Calculations on Ca1 I4 Li2 [No. 12] with LAK (remark: doubtful: it includes the strain energy of another functional's geometry) yield a formation energy from the elements of -1.69 eV/atom.
Calculations on BaBeBr4 [Pnna] with r²SCAN+rVV10 yield a formation energy from the elements of -1.85 eV/atom.
With r²SCAN+D3(BJ)-ATM, we obtain for K1 Li1 S2 Sn1 [No. 12] (remark: doubtful: it includes the strain energy of another functional's geometry) a formation energy from the elements of -1.15 eV/atom.
Calculations on Sn1 Zr2 [No. 194] with HSE06 hybrid DFT yield a formation energy from the elements of -0.56 eV/atom.
Calculations on Nb3 Ru2 Ta2 [No. 12] with r2SCAN meta-GGA yield a formation energy from the elements of -0.28 eV/atom.
Calculations on C8H16I4O4U [No. 14] with r²SCAN+rVV10 yield a formation energy from the elements of -0.47 eV/atom.
With r2SCAN meta-GGA, we obtain for O8 Ru2 Sr1 [No. 148] a formation energy from the elements of -1.28 eV/atom.
Calculations on Ca1 La1 Ni1 Rh1 [No. 38] with DFT (PBEsol) yield a formation energy from the elements of -0.37 eV/atom.
Calculations on Gd3AlO6 [Cmc21] with r2SCAN meta-GGA yield a formation energy from the elements of -3.64 eV/atom.
Calculations on ordered ScCd0.25Zn0.75 [No. 123] with r2SCAN meta-GGA yield a formation energy from the elements of -0.39 eV/atom.
Calculations on Sb3 Sr1 Zn1 [No. 57] with r2SCAN meta-GGA yield a formation energy from the elements of -0.40 eV/atom.
With r2SCAN meta-GGA, we obtain for Al1 Ru1 Sc4 [No. 15] a formation energy from the elements of -0.34 eV/atom.
With r2SCAN meta-GGA, we obtain for C1 Ga2 N1 [No. 115] a formation energy from the elements of 0.15 eV/atom.
Calculations on FrLuS2 [P63/mmc] with r2SCAN meta-GGA yield a formation energy from the elements of -2.06 eV/atom.
Calculations on Ca1 Se2 Zn1 [No. 122] with MACE-MPA-0 (machine-learned potential) (remark: doubtful: it relaxed to a cell whose proportions differ from the given one's by over 8%) yield a formation energy from the elements of -1.21 eV/atom.
With r2SCAN meta-GGA, we obtain for Mn1 Ti1 Zr1 [No. 74] a formation energy from the elements of -0.08 eV/atom.